CsPt2Te3 in R-3m
functional: HSE06
theoretical minimum direct band gap: 1.11 eV

HfNbC2 in P4/mmm
functional: PBEsol
average volume per atom: 11.6 Å³ per atom

hexagonal As4 Rh6 Tl1 in P6̄m2
functional: r2SCAN
average volume per atom: 15.7 Å³ per atom

orthorhombic As2 K2 Ni1 in Cmcm
functional: r2SCAN
electronic part of the relative permittivity (εel): 8.24

tetragonal Au2 Ba1 Be2 in I4/mmm
functional: PBE
density: 8.74 g cm⁻³
energy above the lowest-energy combination of other phases: 167 meV/atom
cohesion energy: 3.38 eV/atom
DOS(EF): 0.41 per eV per atom

trigonal Au7 In2 Y3 in P3̄m1
functional: r2SCAN
modulus of rigidity: 14 GPa
E-modulus: 40 GPa

cubic Li₂S, +3% biaxial strain in the (110) plane, other dimensions held
functional: GW (G0W0 from PBE)
theoretical VBM–CBM gap: 4.94 eV

orthorhombic Be1 Cs2 I6 Sr1 in Cmc2₁
functional: HSE06
theoretical minimum direct band gap: 4.84 eV